Computed values

Calculations on rhombohedral InGeAsSe [R3m] (temperature: 300, bands: hse06, carriers: electrons, doping: 19) with AMSET without the carriers' screening of phonons (r2SCAN's bands fitted to HSE06's, with spin-orbit coupling) yield an AMSET thermopower at n = 10¹⁹ cm⁻³ and T = 300 K of -236 uV/K, a (S²σ)_max (n-type, T = 300 K, AMSET) of 22.0 μW/(cm K²), a maximum n-type power factor along the best axis at 300 K (AMSET) of 22.6 μW/(cm K²), an n-type power factor anisotropy at 300 K (AMSET, best-axis peak over worst-axis value at the same doping) of 1.0 and a maximum figure of merit zT under electron doping at 300 K using an assumed lattice thermal conductivity of 0.50.
With AMSET (r2SCAN's bands fitted to HSE06's, without spin-orbit coupling), we obtain for rutile germanium(IV) oxide [P4_2/mnm] (temperature: 300, bands: hse06, carriers: electrons, doping: 19) an AMSET thermopower at n = 10¹⁹ cm⁻³ and T = 300 K of -117 uV/K, a (S²σ)_max (n-type, T = 300 K, AMSET) of 4.6 μW/(cm K²), a maximum n-type power factor along the best axis at 300 K (AMSET) of 5.3 μW/(cm K²), an n-type power factor anisotropy at 300 K (AMSET, best-axis peak over worst-axis value at the same doping) of 1.2 and a maximum figure of merit zT under electron doping at 300 K using an assumed lattice thermal conductivity of 0.13.
Calculations on tetragonal CuTeCl5 [P4/n] (temperature: 300, bands: hse06, carriers: electrons, doping: 19) with AMSET without the carriers' screening of phonons (r2SCAN's bands fitted to HSE06's, with spin-orbit coupling) yield an AMSET thermopower at n = 10¹⁹ cm⁻³ and T = 300 K of -282 uV/K, a (S²σ)_max (n-type, T = 300 K, AMSET) of 4.0 μW/(cm K²), a maximum n-type power factor along the best axis at 300 K (AMSET) of 12.0 μW/(cm K²), an n-type power factor anisotropy at 300 K (AMSET, best-axis peak over worst-axis value at the same doping) of 46.3 and a maximum figure of merit zT under electron doping at 300 K using an assumed lattice thermal conductivity of 0.10.